[DFT (r2SCAN)] PtRhCr2 (Pmm2, No. 25): density of states at the Fermi level with spin-orbit coupling = 0.73 per eV per atom, cohesive energy with SOC = 4.62 eV/atom
[DFT (r2SCAN)] ThLa2LiS5 (Cmc21, No. 36): density of states at the Fermi level with spin-orbit coupling = 0.19 per eV per atom
[DFT (r2SCAN)] Au9Zn4 (I4/m): density of states at the Fermi level with spin-orbit coupling = 0.28 per eV per atom
[DFT (r2SCAN)] Y4RuAu3 (P4/mmm): density of states at the Fermi level with spin-orbit coupling = 0.57 per eV per atom
[DFT (r2SCAN)] Al6Ta7 (R-3m, No. 166): density of states at the Fermi level with spin-orbit coupling = 0.61 per eV per atom, cohesive energy with SOC = 5.96 eV/atom
[r2SCAN+rVV10] Ag7SbTe6 (R3, No. 146): density of states at the Fermi level with spin-orbit coupling = 0.50 per eV per atom
[DFT (r2SCAN)] Cr2Rh6Ir (C2/m): density of states at the Fermi level with spin-orbit coupling = 0.93 per eV per atom, cohesive energy with SOC = 5.09 eV/atom
[DFT (r2SCAN)] TiTa4W3 (Pmmm): density of states at the Fermi level with spin-orbit coupling = 0.84 per eV per atom, cohesive energy with SOC = 7.25 eV/atom
[DFT (r2SCAN)] AuAg3Sr4 (Pmm2, No. 25): density of states at the Fermi level with spin-orbit coupling = 0.60 per eV per atom
[r2SCAN+rVV10] MoV2Te6 (C2/m, No. 12): density of states at the Fermi level with spin-orbit coupling = 0.35 per eV per atom
[r2SCAN+rVV10] Ce2CI2 (R-3m, No. 166): density of states at the Fermi level with spin-orbit coupling = 1.35 per eV per atom
[DFT (r2SCAN)] InHf3P (Cmcm, No. 63): density of states at the Fermi level with spin-orbit coupling = 0.64 per eV per atom
[DFT (r2SCAN)] HfLa3P4 (Cmmm, No. 65): density of states at the Fermi level with spin-orbit coupling = 0.24 per eV per atom, cohesive energy with SOC = 5.55 eV/atom
[DFT (r2SCAN)] PtPd3Te (C2/m, No. 12): density of states at the Fermi level with spin-orbit coupling = 0.60 per eV per atom
[r2SCAN+rVV10] SnLa2P (Cmcm, No. 63): density of states at the Fermi level with spin-orbit coupling = 0.48 per eV per atom
[DFT (r2SCAN)] Pd2SrSb (Pna21, No. 33): density of states at the Fermi level with spin-orbit coupling = 0.25 per eV per atom
[DFT (r2SCAN)] L11 PtPd (R-3m, No. 166): density of states at the Fermi level with spin-orbit coupling = 1.58 per eV per atom
[DFT (r2SCAN)] Pt2Pd4Ca (I4/mmm, No. 139): density of states at the Fermi level with spin-orbit coupling = 0.83 per eV per atom
[DFT (r2SCAN)] ZnPt9Ti2 (P4/mmm, No. 123): density of states at the Fermi level with spin-orbit coupling = 0.58 per eV per atom, cohesive energy with SOC = 5.52 eV/atom
[r2SCAN+rVV10] SnZnBa2Te5 (Cmc21, No. 36): density of states at the Fermi level with spin-orbit coupling = 0.18 per eV per atom
[DFT (r2SCAN)] Pt4ZrCa2Ge3 (P-4m2, No. 115): density of states at the Fermi level with spin-orbit coupling = 0.52 per eV per atom
[r2SCAN+rVV10] SnSc2Po4 (C2/m, No. 12): density of states at the Fermi level with spin-orbit coupling = 0.10 per eV per atom